Computed values

Task: estimate the r2SCAN meta-GGA result for Cu<sub>2</sub>PdAsSe<sub>4</sub> (I-4, No. 82).
Answer: intensity reflection coefficient at 450 nm 36 %, intensity reflection coefficient at 550 nm 35 %, intensity reflection coefficient at 633 nm 30 % and intensity reflection coefficient at 650 nm 29 %

Task: estimate the r2SCAN meta-GGA result for AuNpN (P4/nmm, No. 129).
Answer: intensity reflection coefficient at 450 nm 39 %, intensity reflection coefficient at 550 nm 42 %, intensity reflection coefficient at 633 nm 51 % and intensity reflection coefficient at 650 nm 51 %